First-principles data

r2SCAN run on NdBi2O4I in P4/mmm finished: cell volume = 154.2 Å³, number of atoms in the cell = 8
r2SCAN run on Al₂As₅BIn₂ in R3m finished: cell volume (hexagonal axes, Z = 3) = 699.2 Å³
r2SCAN run on Co3S4 in Fd-3m finished: cell volume = 842.8 Å³, number of formula units Z = 8
r2SCAN run on C₆Hf₂Si₃W in P3m1 finished: cell volume (12 atoms) = 150.8 Å³, volume per atom = 12.57 Å³